Simulation summary

r2SCAN+rVV10 run on glassy Si30.9B6.8O43N19.3 (remark: a learned potential made the glass) finished: density = 2.416 g/cm³, Young's modulus = 104.895 GPa, mean coordination of the cations = 3.806, mean bond length = 1.631 Å, formation energy = -2.204 eV/atom
r2SCAN+rVV10 run on glassy Hf19.1Ge7.1Ta6.1O67.7 (remark: a learned potential made the glass) finished: density = 7.953 g/cm³, Young's modulus = 113.895 GPa, mean coordination of the cations = 5.745, mean bond length = 2.025 Å, formation energy = -3.147 eV/atom
r2SCAN run on HfO4Rb2 in C2/c finished: density = 5.48 g/cm³, energy above competing phases = 24 meV/atom, cohesive energy = 5.08 eV/atom
r2SCAN+U run on Ni3(PO4)2 in Cmce finished: density = 4.83 g/cm³
r2SCAN run on InNi2Ti2 in P4/mbm finished: density = 7.39 g/cm³, energy above competing phases = -63 meV/atom, cohesive energy = 4.65 eV/atom, states at Fermi level = 0.53 per eV per atom
PBEsol run on C2Hf4SnZn in P-6m2 finished: density = 11.61 g/cm³, mean distance to the nearest neighbour = 2.439 Å, lattice constant a = 3.273 Å, lattice constant c = 14.21 Å, mean distance from the C site to its 6 nearest neighbours = 2.255 Å
r2SCAN run on N6Re10TiV in P3m1 finished: density = 16.78 g/cm³, energy above competing phases = 21 meV/atom, cohesive energy = 6.74 eV/atom, states at Fermi level = 0.30 per eV per atom
r2SCAN run on Cr3P3TaTi2 in Amm2 finished: density = 7.582 g/cm³, mean distance to the nearest neighbour = 2.394 Å, lattice constant a = 3.243 Å, lattice constant b = 11.05 Å, lattice constant c = 6.422 Å, mean distance from Ta to its 11 nearest neighbours = 2.677 Å